Computed values

Sr<sub>3</sub>LaFe<sub>4</sub>O<sub>12</sub> (Im-3m, No. 229) | r²SCAN+U | Fe-site field-gradient asymmetry parameter: 0.00 | zz component of the O electric-field-gradient tensor in its principal axis system: 10.2 ×10²¹ V/m² | O-site field-gradient asymmetry parameter: 0.12 | unsigned quadrupole coupling constant (QCC) of O: 6.30 MHz | highest nuclear quadrupole resonance frequency of oxygen: 1.88 MHz
La<sub>5</sub>Fe<sub>2</sub> (C2/c, No. 15) | r2SCAN | DOS(E<sub>F</sub>): 1.12 per eV per atom